Within DFT (PBEsol), rhombohedral GaAl<sub>4</sub>N<sub>2</sub>As<sub>3</sub> (space group R3m) is found to have a conventional cell volume (hexagonal axes) of 527.5 Å³ and a number of formula units Z of 3.
Within r2SCAN meta-GGA, tetragonal Ti<sub>6</sub>TaPd<sub>9</sub> (space group P4/nmm) is found to have a conventional cell volume (Z = 2) of 498.9 Å³.
monoclinic BaSr<sub>2</sub>Cu<sub>6</sub>Al<sub>3</sub> (space group C2/m) was studied in r²SCAN+D3(BJ)-ATM, where its conventional cell volume equals 513.3 Å³ and its number of formula units Z equals 2.
rhombohedral HgAl<sub>2</sub>SnO<sub>6</sub> (space group R-3) was studied in SevenNet-l3i5 (machine-learned potential), where its conventional cell volume (hexagonal axes, 30 atoms) equals 393.2 Å³.
orthorhombic NaHg (space group Cmcm) was studied in r2SCAN meta-GGA, where its conventional cell volume (16 atoms) equals 400.8 Å³ and its volume per atom equals 25.05 Å³.
trigonal Mg<sub>2</sub>AsI (space group P3m1) was studied in r²SCAN+rVV10, where its conventional cell volume equals 105.6 Å³, its number of formula units Z equals 1 and its volume per atom equals 26.41 Å³.
orthorhombic Ti<sub>4</sub>AuAg (space group Cmmm) was studied in r2SCAN meta-GGA, where its conventional cell volume equals 203.9 Å³ and its number of formula units Z equals 2.
monoclinic H<sub>4</sub>B<sub>2</sub>O<sub>4</sub> (space group P2<sub>1</sub>/c) was studied in optB88-vdW, where its conventional cell volume equals 348.4 Å³ and its number of atoms in the cell equals 40.
tetragonal RuNiTi<sub>2</sub> (space group P4/mmm) was studied in PET-OMat-S (machine-learned potential), where its conventional cell volume (Z = 1) equals 56.46 Å³ and its volume per atom equals 14.11 Å³.
Within DFT (PBEsol), Mo5B2As (space group I4/mcm) is found to have a conventional cell volume (32 atoms) of 403.7 Å³.
Within rigid-ion Morse (force field), Sr2SnO4 (space group P42/ncm) (remark: doubtful) is found to have a conventional cell volume (Z = 4) of 420.7 Å³.
orthorhombic ordered Sc<sub>0.5</sub>Ga<sub>0.5</sub>N (space group Pmn2<sub>1</sub>) was studied in DFT (PBEsol), where its conventional cell volume equals 101.1 Å³, its number of atoms in the cell equals 8 and its volume per atom equals 12.63 Å³.
Within BEEF-vdW, orthorhombic WIrRh<sub>2</sub> (space group Cmcm) is found to have a conventional cell volume of 233.8 Å³, a number of formula units Z of 4 and a volume per atom of 14.62 Å³.
Within DFT (PBEsol), Zr4Nb3 (space group I4/mmm) is found to have a conventional cell volume (14 atoms) of 277.7 Å³ and a volume per atom of 19.83 Å³.
monoclinic Y<sub>4</sub>O<sub>5</sub> (space group P2) was studied in r2SCAN meta-GGA, where its conventional cell volume equals 1207 Å³, its number of atoms in the cell equals 72 and its volume per atom equals 16.77 Å³.
orthorhombic Y<sub>2</sub>PdAu<sub>3</sub> (space group Pmm2) was studied in r2SCAN meta-GGA, where its conventional cell volume equals 129.9 Å³, its number of atoms in the cell equals 6 and its volume per atom equals 21.65 Å³.
K2LiAlSb2 (space group Ibam) was studied in DFT (PBE), where its conventional cell volume (24 atoms) equals 735.6 Å³ and its volume per atom equals 30.65 Å³.
Within HSE06 hybrid DFT, orthorhombic V<sub>4</sub>WRu (space group Cmmm) is found to have a conventional cell volume (12 atoms) of 160.7 Å³ and a volume per atom of 13.39 Å³.
cubic CaMn<sub>4</sub>Sb<sub>12</sub> (space group Im-3) was studied in r2SCAN meta-GGA, where its conventional cell volume (Z = 2) equals 883.7 Å³ and its volume per atom equals 25.99 Å³.
Within r2SCAN meta-GGA, monoclinic HfZr<sub>2</sub>Pt<sub>4</sub>As<sub>4</sub> (space group Pm) is found to have a conventional cell volume of 200.2 Å³, a number of atoms in the cell of 11 and a volume per atom of 18.20 Å³.
Within SevenNet-0 (machine-learned potential), tetragonal HfSn<sub>3</sub>O<sub>8</sub> (space group P-4m2) is found to have a conventional cell volume of 141.4 Å³ and a number of atoms in the cell of 12.
tetragonal NbI<sub>2</sub> (space group I-4m2) was studied in optB86b-vdW, where its conventional cell volume equals 1433 Å³ and its number of atoms in the cell equals 36.
Pt6Zn2Pb3Sb (space group Pm) was studied in DFT (PBEsol), where its conventional cell volume (12 atoms) equals 233.8 Å³.
Within r2SCAN meta-GGA, cubic HfTa<sub>3</sub>C<sub>4</sub> (space group Pm-3m) is found to have a conventional cell volume of 91.12 Å³, a number of formula units Z of 1 and a volume per atom of 11.39 Å³.